Simulation summary

formula & space group & functional & remark & result \\
\hline
Ge2LaPt2Sc & P-3m1 & MS-B86bl & - & unit cell volume 118.1 Å³; number of formula units Z 1 \\
Ag2KO4V & I-42m & r2SCAN0 & - & cell volume V (Z = 2) 244.1 Å³ \\
GaNaTe2 & I4/mcm & PET-MAD-S 1.6 (machine-learned potential) & - & cell volume V 463.7 Å³; number of formula units Z 4; volume per atom 28.98 Å³ \\
bcc Li & - & MS2 & doubtful: the k-mesh, or the interpolation on it, may be too coarse & unit cell volume (2 atoms) 40.37 Å³ \\